Computed values

BaMg2Sb2(0001) (P-3m1)/HfO2(111) (Fm-3m) by r2SCAN+rVV10 → W_sep 0.667 J m-2, smallest cross-interface atomic separation 2.00 Å, interfacial dipole energy 0.490 eV
Pm-3m KMgF3(110) on Pmc21 ScAlN2(010) [wurtzite (10-10)], fit 2 by r2SCAN+rVV10 → W_sep 1.27 J m-2, smallest cross-interface atomic separation 2.05 Å, interfacial dipole energy 0.734 eV
GaSb(110) (F-43m)/RbTmO2(10-14) (R-3m) by r2SCAN+rVV10 → W_sep 0.493 J m-2, smallest cross-interface atomic separation 1.88 Å, interfacial dipole energy 2.31 eV
Zr2N2S(0001) (P63/mmc)/ZnO(10-10) (P63mc) by r2SCAN+rVV10 → W_sep 1.56 J m-2, smallest cross-interface atomic separation 2.07 Å, interfacial dipole energy 0.227 eV
LaSF(001) (P4/nmm)/Sb2S3(100) (Pnma) by r2SCAN+rVV10 → W_sep 0.26 J m-2, smallest cross-interface atomic separation 3.00 Å, interfacial dipole energy 0.26 eV
Ta5N6(0001) (P63/mcm)/Tl(0001) (P63/mmc) by r2SCAN+rVV10 → W_sep 1.69 J m-2, smallest cross-interface atomic separation 2.89 Å, Φ(film) − Φ(substrate) 0.24 eV
Ag(100) (Fm-3m)/TaON(11-1) (P21/c) by r2SCAN+rVV10 (remark: this method failed a lab check: work of separation) → W_sep 0.944 J m-2
Nb2AlC(0001) (P63/mmc)/AlTi4N3(0001) (P63/mmc) by r2SCAN+rVV10 → W_sep 5.89 J m-2, smallest cross-interface atomic separation 2.98 Å, Φ(film) − Φ(substrate) 0.0804 eV
P-3m1 TiSe2(0001) on Im-3m K(110), fit 2 by r2SCAN+rVV10 → W_sep 1.16 J m-2, smallest cross-interface atomic separation 2.99 Å, Φ(film) − Φ(substrate) 3.05 eV
BaPbO3(110) (Imma)/ZrO2(111) (Fm-3m), lattice match 3 by r2SCAN+rVV10 → W_sep 1.33 J m-2, smallest cross-interface atomic separation 2.00 Å, interfacial dipole energy -1.39 eV
Na(100) (Im-3m)/BiInO3(110) (Pna21), lattice match 2 by r2SCAN+rVV10 (remark: this method failed a lab check: work of separation) → W_sep 1.32 J m-2
AgScO2(01-12) (R-3m)/BaSnO3(100) (Pm-3m) by r2SCAN+rVV10 → W_sep 1.23 J m-2, smallest cross-interface atomic separation 2.06 Å, interfacial dipole energy 0.19 eV
Ni3Sn4(100) (C2/m)/Nb6C5(110) (C2/m) by r2SCAN+rVV10 → W_sep 3.05 J m-2, smallest cross-interface atomic separation 1.91 Å, Φ(film) − Φ(substrate) 1.10 eV
CaCO3(10-11) (R-3c)/SnWO4(010) (Pnna), lattice match 2 by r2SCAN+rVV10 → W_sep 0.465 J m-2, smallest cross-interface atomic separation 2.16 Å, interfacial dipole energy 0.396 eV
P63/mmc Co(10-10) on Pnma Mg2SiO4(100) by r2SCAN+rVV10 (remark: this method failed a lab check: work of separation) → W_sep 1.13 J m-2
Pm-3m RbAu(110) on P63/mmc WSe2(0001) by r2SCAN+rVV10 → W_sep 0.379 J m-2, smallest cross-interface atomic separation 3.41 Å, interfacial dipole energy -0.677 eV